Calculated properties

NiPd2Zn3 (P-3m1) | r²SCAN | colour CIELAB (L*): 80 | colour CIELAB (a*): -2 | colour CIELAB (b*): 3 | colour CIELAB (C*): 4
LaAc2ThP4 (P2/m) | r2SCAN+rVV10 | colour CIELAB (L*): 63 | colour CIELAB (a*): 0.00 | colour CIELAB (b*): 3 | colour CIELAB (C*): 3